{"formula": "Sb7As", "sg": "Fmm2", "xc": "r2SCAN+D3(BJ)", "remark": "doubtful: the cell and its end members may not have kept one structure", "mixing energy relative to Sb and As in the Imma structure [meV/atom]": 9.086}